DFT-r2SCAN run on BaHfSnTe5 (space group P1) finished: magnetic moment per atom = 0.00 μ_B/atom
r2SCAN+rVV10 run on MgGe2P2Cl2 (space group R-3m) finished: magnetic moment per atom = 0.00 μ_B/atom
DFT-r2SCAN run on V2FePd8 (space group C2/m) finished: magnetic moment per atom = 0.01 μ_B/atom
DFT-r2SCAN run on MnAl12 (space group Im-3) finished: magnetic moment per atom = 0.00 μ_B/atom
DFT-r2SCAN run on RuCo4Ni (space group Amm2), (110) surface, 6.4 Å thick film finished: magnetic moment per atom = 1.68 μ_B/atom
r2SCAN+rVV10 run on C14H14Cl2CuN2O (space group P21) finished: magnetic moment per atom = 0.00 μ_B/atom
HSEsol run on CaInVF6 (space group P312), -0.75% [0001] uniaxial strain finished: magnetic moment per atom = 0.22 μ_B/atom
MS0 run on Mn2FeCoAl8 (space group I4/mmm) finished: magnetic moment per atom = 0.27 μ_B/atom
DFT-r2SCAN run on Rh2VGa (space group I4/mmm) finished: magnetic moment per atom = 0.12 μ_B/atom
DFT-r2SCAN run on NaGdPdO3 (space group C2/m) finished: magnetic moment per atom = 0.00 μ_B/atom
DFT-HSE06 run on NiW2O6 (space group P21/c) finished: magnetic moment per atom = 0.00 μ_B/atom
r2SCAN+U+rVV10 run on V2Br3Cl3 (space group P1) finished: magnetic moment per atom = 0.00 μ_B/atom